First-principles data

r2SCAN predicts that the (10-10) surface of Sc3Pd2Ni (P-3m1) (3.9 Å film) has a mean nearest-neighbor separation of 2.524 Å, a z_max − z_min of the slab's atomic positions of 3.033 Å and a minimum nearest-neighbour distance of 2.424 Å.
r2SCAN predicts that rock-salt LuBi (Fm-3m) has a formation energy of -0.93 eV/atom.
LDA predicts that Ag3SeH (Pm-3m, cubic) has a shear modulus (VRH average) of 24.49 GPa, an isotropic Young's modulus in the Voigt–Reuss–Hill (VRH) scheme of 68.77 GPa, a single-crystal elastic constant C11 of 141.8 GPa, a single-crystal elastic constant C12 of 108.0 GPa, a single-crystal elastic constant C44 of 31.44 GPa and a νH of 0.404.
r2SCAN predicts that HgZn3S2Se2 (Amm2) has a frequency of the lowest Γ-point optical mode (negative values denote imaginary frequencies) of 24.72 cm-1, an average lattice thermal conductivity at 300 K of 2.689 W/mK and a κl,avg (300 K, no isotope scattering) of 2.763 W/mK.
r2SCAN predicts that FePtAl2 (P4/mmm) has a K0 of 173 GPa.
HSE06 predicts that LiThRhGe2 (I-4m2, tetragonal) has a calculated E_gap of 0.00 eV.
HSE06 gives Na2CuCoF6 (P21/c, monoclinic) a max abs(m) in Co atomic spheres of 2.61 μ_B and a max abs(m) in Cu atomic spheres of 0.82 μ_B.
r2SCAN gives Ag5Au6 (C2/m, monoclinic) a lightness (L*) of 88, an a* (CIELAB colour) of 3, a CIELAB yellow-blue coordinate b* of 22 and a chroma C* of 22.
r²SCAN+rVV10 gives C6H16Cl2N12O (Cmc21, orthorhombic) a nitrogen 2p occupation number per atom of 4.0, a mean energy of the filled nitrogen 2p states measured from the valence band edge of -4.69 eV, a chlorine 3p occupation number per atom of 5.7 and a mean energy of the filled chlorine 3p states measured from the valence band edge of -0.61 eV.
r2SCAN gives BaCu2 (P6/mmm, hexagonal) an elastic constant C11 of 73.5 GPa, an elastic constant C12 of 31.5 GPa, an elastic constant C13 of 29.6 GPa, an elastic constant C33 of 60.8 GPa and an elastic constant C44 of 22.4 GPa.
r²SCAN+rVV10 gives F-43m BeSe(110) on Pnma CaSc2O4(101) a work of interfacial separation of 0.73 J/m^2, a minimum interfacial distance of 1.52 Å and an interfacial dipole of 1.63 eV.
HSE06 gives (NH4)2HPO3·H2O (P21/c, monoclinic) a calculated direct band gap of 7.29 eV and a calculated band gap with SOC of 7.27 eV.